Calculated properties

intermetallic SrPtAl (P4/nmm, #129); isotropic Eliashberg theory in r2SCAN; isotropic Eliashberg Tc (r2SCAN) 0.3 K
Sc4PbCBi (I4mm, #107); isotropic Eliashberg theory in r2SCAN; isotropic Eliashberg Tc (r2SCAN) 0.0 K
intermetallic Lu2RhIr (Fm-3m, #225); isotropic Eliashberg theory in r2SCAN; isotropic Eliashberg Tc (r2SCAN) 0.0 K
intermetallic LiSn3 (Pm-3m, #221); isotropic Eliashberg theory in r2SCAN; isotropic Eliashberg Tc (r2SCAN) 8.9 K
intermetallic SrPtAl2 (Cmcm, #63); isotropic Eliashberg theory in r2SCAN; isotropic Eliashberg Tc (r2SCAN) 0.2 K
copper beryllium phosphide (Cu3BeP2) (P-4m2, #115); isotropic Eliashberg theory in r2SCAN; isotropic Eliashberg Tc (r2SCAN) 0.4 K
strontium nickel nitride (SrNiN) (P42/mmc, #131); isotropic Eliashberg theory in r2SCAN; isotropic Eliashberg Tc (r2SCAN) 0.0 K
thallium antimonide (Tl3Sb) (R-3c, #167); isotropic Eliashberg theory in r2SCAN; isotropic Eliashberg Tc (r2SCAN) 3.7 K